- NiCo5Ru2 (space group I4/mmm, No. 139): PBEsol DOS within ~0.2 eV of EF 1.422 states/eV per atom, spin polarisation near the Fermi level 1.45 %, highest spin moment of any atom 0.970 μB, spin-orbit-induced magnetic anisotropy energy (positive for an easy axis) -0.017 meV/atom, uniaxial magnetocrystalline anisotropy constant Ku (positive for easy axis) -0.254 MJ/m³, mL (most magnetic element) 0.038 μB
- ScW (space group P4/nmm), (001) surface, 15.0 Å film: r2SCAN DOS within ~0.2 eV of EF 0.742 states/eV per atom
- Zr2N2Te (space group P63/mmc, No. 194): PBEsol DOS within ~0.2 eV of EF 0.120 states/eV per atom
- Ga3Y (space group Pm-3m, No. 221): r2SCAN+rVV10 DOS within ~0.2 eV of EF 0.384 states/eV per atom, ⟨vF⟩ 8.059 10⁵ m/s
- WMo4 (space group R-3m): HSE06 DOS within ~0.2 eV of EF 0.424 states/eV per atom
- GaFe6Ge (space group P4/mmm, No. 123): rSCAN DOS within ~0.2 eV of EF 0.439 states/eV per atom, spin polarisation near the Fermi level 12.33 %, highest spin moment of any atom 2.627 μB
- Sn3Ag2Sr (space group P6/mmm, No. 191): PBEsol DOS within ~0.2 eV of EF 0.350 states/eV per atom
- Ag3YGe (space group P4mm, No. 99): WC DOS within ~0.2 eV of EF 0.529 states/eV per atom